Simulation summary

| compound | symmetry | experiment | theory | wavenumber shift per unit pressure of the highest-lying mode [cm-1/GPa] | −d ln ω_max/d ln V | lowest mode Grüneisen parameter γi, excluding modes below 50 cm-1 | bulk modulus [GPa] |
|---|---|---|---|---|---|---|---|
| Co₄Ga₃Al | P4/mmm | - | r2SCAN meta-GGA | 3.4 | 1.65 | 1.6 | 185 |
| SnGe₃ | P4̄m2 | - | r2SCAN meta-GGA | 4.8 | 1.12 | -1.4 | 61 |
| B3 magnesium monosulfide | - | MgS (Fm-3m): bulk modulus = 78.9 GPa | r2SCAN meta-GGA | 8.8 | 1.57 | 1.57 | 60 |
| BaCu(SeO₃)₂ | C2/c | - | r2SCAN meta-GGA | 2.5 | 0.11 | -0.15 | 36 |
| Ag₂ZnSnTe₄ | I4̄2m | - | r²SCAN+rVV10 | 5.2 | 1.26 | -0.8 | 47 |
| FeScF₆ | R3̄ | - | r²SCAN+U | -11.2 | -0.21 | -0.21 | 12 |
| SrCuBi | P6₃/mmc | - | r²SCAN+rVV10 | 5.8 | 1.60 | -1.4 | 46 |
| CaAu2O4 | I41/a | - | r2SCAN meta-GGA | 3.4 | 0.61 | 0.2 | 113 |
| half-Heusler titanium cobalt antimonide | F4̄3m | - | r2SCAN meta-GGA | 3.3 | 1.95 | 1.71 | 154 |
| V2Cr2C3 | C2/m | - | r2SCAN meta-GGA | 5.1 | 1.37 | 0.42 | 197 |
| Sr₂CaO₃ | P3̄m1 | - | r2SCAN meta-GGA | 5.2 | 1.10 | 1.0 | 100 |
| In₂SnO₅ | Cmcm | - | r2SCAN meta-GGA | 7.5 | 1.58 | -8.7 | 161 |